Within r2SCAN+rVV10, K2PmInCl6 [R3] is found to have a hole effective mass in the ab plane of 1.9 m_0 and an effective mass of holes in the c direction of 2.4 m_0.
C21H13NOS2 [P-1] was studied in r2SCAN+rVV10, where its hole effective mass at 4° from the a axis equals 3.7 m_0, its hole effective mass along a direction 17° from [011] equals 8.9 m_0 and its hole effective mass along a direction 12° from [01−1] equals 31 m_0.
NiP2Se6 [C2] was studied in r2SCAN+rVV10, where its hole effective mass at 2° from the a axis equals 0.44 m_0, its hole mass along the b-axis equals 1.2 m_0 and its mh* (2° from c*) equals 3.8 m_0.
Within DFT-r2SCAN, Tl2CaO4 [Cmcm] is found to have an effective mass of holes in the c direction of 0.75 m_0, a hole mass along the b-axis of 1.7 m_0 and a m*h,a of 2.3 m_0.
Within r2SCAN+rVV10, H3S2 [P1] is found to have a hole effective mass along a direction 9° from [111] of 3.0 m_0, a hole effective mass along a direction 23° from [1−10] of 3.6 m_0 and a hole effective mass along a direction 11° from [11−1] of 6.7 m_0.
Within r2SCAN+rVV10, Li2SrPuCl8 [P2/m] is found to have a hole effective mass along a direction 15° from [10−1] of 1.8 m_0 and a hole effective mass along a direction 16° from [101] of 12 m_0.
AgC4O2Br2 [P2_1/c] was studied in r2SCAN+rVV10, where its m*h,a equals 0.95 m_0 and its hole mass along the b-axis equals 1.1 m_0.
Cd2FeGeO4 [P1] was studied in r2SCAN+U, where its hole effective mass along a direction 19° from [1−11] equals 1.2 m_0, its hole effective mass along a direction 5° from [1−1−1] equals 2.1 m_0 and its hole effective mass along a direction 18° from [110] equals 7.1 m_0.